Calculated properties

Compound	Symmetry	Case	Method	Remark	Result
monoclinic RuYO4 (001)	P21/c	top layer RuO, then O, from the bulk band edges	r2SCAN meta-GGA	-	surface electron affinity (EA) 5.15 eV
chalcopyrite copper gallium sulfide	I-42d	Mg on the Cu site, growth conditions giving the lowest defect formation energy	r2SCAN with HSE06 band edges	further charges may be stable	energy of formation for net charge +1 with the electron chemical potential at the VBM -0.51 eV; energy of formation for net charge 0 with the electron chemical potential at the VBM 1.61 eV; energy of formation for net charge -1 with the electron chemical potential at the VBM 4.17 eV
SrAlH5	Pbcm	-	r2SCAN meta-GGA	-	average vibrational frequency of the strontium atoms 107 cm-1; average vibrational frequency of the aluminum atoms 299 cm-1; average vibrational frequency of the hydrogen atoms 1031 cm-1
orthorhombic Ga2MnHf	Pnma	-	r2SCAN meta-GGA	-	gallium 4p occupation number per atom 2.3; EF-referenced center of mass of the occupied Ga 4p partial DOS -3.35 eV